First-principles data

r²SCAN gives TaScC₂ (space group C2/m) a theoretical density of 8.92 g cm⁻³, an energy relative to competing phases of 23 meV/atom, a cohesive energy per atom of 7.61 eV atom⁻¹ and a density of states at the Fermi energy of 0.13 per eV per atom.

GGA-PBE gives Rh2Be15Ga2 (space group P-6m2) a theoretical density of 4.52 g cm⁻³, an energy relative to competing phases of 72 meV/atom, a cohesive energy per atom of 4.00 eV atom⁻¹ and a density of states at the Fermi energy of 0.31 per eV per atom.

r2SCAN+rVV10 predicts that KSnH3 (space group Cm) has a theoretical density of 2.71 g cm⁻³ and a cohesive energy per atom of 2.37 eV atom⁻¹.

r²SCAN predicts that Co₂EuKO₆ (space group P4/mmm) has a theoretical density of 6.31 g cm⁻³, a cohesive energy per atom of 4.63 eV atom⁻¹ and a density of states at the Fermi energy of 0.48 per eV per atom.